First-principles data

YTe<sub>2</sub> in P4/nmm, no. 129 was studied in DFT-r2SCAN, where its unit-cell volume (6 atoms) equals 176.1 Å³. YLuO<sub>3</sub> in P3m1, no. 156 was studied in DFT-PBE, where its conventional cell volume equals 66.12 Å³ and its number of atoms in the cell equals 5. Sr<sub>2</sub>MnMoO<sub>6</sub> in P1, no. 1 was studied in r2SCAN+U, where its unit cell volume equals 247.4 Å³ and its number of atoms in the cell equals 20. K<sub>2</sub>PdP<sub>2</sub> in Cmcm, no. 63 was studied in DFT-r2SCAN, where its cell volume V (Z = 4) equals 491.8 Å³. Y6Ge2C in P21/c was studied in DFT-r2SCAN, where its volume of the unit cell (18 atoms) equals 456.3 Å³. Within DFT (LDA), Ca<sub>2</sub>PtAuN in P4/mmm, no. 123 is found to have a volume of the conventional unit cell of 90.52 Å³ and a number of formula units Z of 1. Within DFT-PBEsol, CsCl-type cesium auride is found to have a conventional cell volume of 72.31 Å³ and a number of formula units Z of 1. Within MS1, ZrVCo in Imma, no. 74 is found to have a unit cell volume (12 atoms) of 178.3 Å³. CoIr<sub>3</sub> in Pm-3m, no. 221 was studied in DFT-PBEsol, where its cell volume V equals 52.69 Å³ and its number of atoms in the cell equals 4. YSc2Ga in P4/mmm was studied in DFT-r2SCAN, where its unit cell volume equals 95.40 Å³, its number of atoms in the cell equals 4 and its volume per atom equals 23.85 Å³. ZrCrSi in Pnma, no. 62 was studied in DFT-r2SCAN, where its cell volume (Z = 4) equals 197.2 Å³. CaYRu<sub>2</sub>Si<sub>2</sub> in P4mm, no. 99 was studied in PET-OMat-S (machine-learned potential), where its volume of the unit cell (Z = 1) equals 118.7 Å³ and its volume per atom equals 19.79 Å³. HfTiMoC<sub>3</sub> in R-3m, no. 166 was studied in DFT-PBEsol, where its unit cell volume (hexagonal axes) equals 383.8 Å³ and its number of atoms in the cell equals 36. Cd<sub>8</sub>Te<sub>3</sub>Se<sub>4</sub>S in P3m1, no. 156 was studied in Stillinger-Weber (force field), where its cell volume V equals 472.6 Å³ and its number of formula units Z equals 1. Within DFT-r2SCAN, YAgCuGa in F-43m, no. 216 is found to have a volume of the unit cell of 288.7 Å³ and a number of atoms in the cell of 16. BaPb2Zr3O9 in Amm2 was studied in DFT-PBEsol, where its unit cell volume equals 436.8 Å³, its number of atoms in the cell equals 30 and its volume per atom equals 14.56 Å³. KCu<sub>2</sub>S<sub>2</sub> in I4/mmm, no. 139 was studied in DFT-PBEsol, where its volume of the conventional unit cell equals 184.6 Å³, its number of atoms in the cell equals 10 and its volume per atom equals 18.46 Å³. Fe<sub>9</sub>NiPd<sub>2</sub> in P4/mmm, no. 123 was studied in EAM (force field) (remark: doubtful: it relaxed to a cell whose proportions differ from the given one's by over 8%), where its unit cell volume equals 145.4 Å³, its number of atoms in the cell equals 12 and its volume per atom equals 12.11 Å³. KZn4Sb3O12 in R3 was studied in DFT-r2SCAN, where its cell volume V (hexagonal axes) equals 754.2 Å³ and its number of formula units Z equals 3. NaTl<sub>2</sub>AlF<sub>6</sub> in Fm-3m, no. 225 was studied in SevenNet-l3i5 (machine-learned potential), where its unit cell volume (40 atoms) equals 606.5 Å³. Within PET-MAD-S 1.6 (machine-learned potential), ScInGaN<sub>3</sub> in P3m1, no. 156 is found to have a unit cell volume (6 atoms) of 66.24 Å³. Within DFT-r2SCAN, tungsten sulfoselenide in Pnnm, no. 58 is found to have a unit-cell volume (Z = 4) of 245.4 Å³ and a volume per atom of 20.45 Å³. Within PET-MAD-S 1.6 (machine-learned potential), Ba3Ca in P4/mmm is found to have a unit cell volume of 231.1 Å³ and a number of formula units Z of 1. Within DFT-PBEsol, InGa<sub>2</sub>BP<sub>4</sub> in Amm2, no. 38 is found to have a volume of the conventional unit cell (Z = 2) of 305.1 Å³. CuCoFeF<sub>6</sub> in P4<sub>2</sub>nm, no. 102 was studied in r2SCAN+U, where its cell volume V equals 209.7 Å³, its number of formula units Z equals 2 and its volume per atom equals 11.65 Å³. Within vdW-DF-cx, CeRhAs in Pnma is found to have a unit-cell volume (Z = 4) of 232.2 Å³. Within DFT-r2SCAN, Hg<sub>2</sub>MnReO<sub>6</sub> in Fm-3m, no. 225 (remark: not the ground state) is found to have a unit-cell volume of 485.6 Å³, a number of formula units Z of 4 and a volume per atom of 12.14 Å³. bismuth antimonide in Fm-3m, no. 225 was studied in PET-OMAD-S (machine-learned potential), where its unit cell volume (Z = 4) equals 249.9 Å³. SrCaAu<sub>2</sub>Zn in Imm2, no. 44 was studied in r2SCAN+SOC, where its unit cell volume equals 243.2 Å³ and its number of atoms in the cell equals 10. Within DFT-PBEsol, Sb<sub>2</sub>WO<sub>6</sub> in Aea2, no. 41 is found to have a volume of the unit cell (36 atoms) of 486.2 Å³. InSiO<sub>3</sub> in P-31m, no. 162 was studied in DFT-HSE06, where its unit cell volume equals 135.1 Å³ and its number of atoms in the cell equals 10. Within DFT-r2SCAN, Ta<sub>2</sub>VN<sub>5</sub> in P-1, no. 2 is found to have a cell volume V of 197.6 Å³ and a number of atoms in the cell of 16.